- Al4P2AsSb (R3m): GFN1-xTB (tight binding) cell volume per atom 22.2 Å³/atom